PET-OMat-S (machine-learned potential) predicts that PbCd4Te5 (space group Imm2) has a cell volume of 773.7 Å³ and a number of formula units Z of 2. PET-OMat-S+D3(BJ) (machine-learned potential) gives SnO (space group Cmc21, no. 36) a cell volume V of 274.8 Å³, a number of atoms in the cell of 16 and a volume per atom of 17.18 Å³.